With GGA-PBEsol, we obtain for HfTiTaFe (Fmmm) (remark: doubtful: it relaxed to a cell whose proportions differ from the given one's by over 8%) a volume of the conventional unit cell (Z = 8) of 511.8 Å³.
With HSE06, we obtain for AcLaTl<sub>2</sub>Te<sub>3</sub>Se (Pm) a unit cell volume (8 atoms) of 306.2 Å³ and a volume per atom of 38.28 Å³.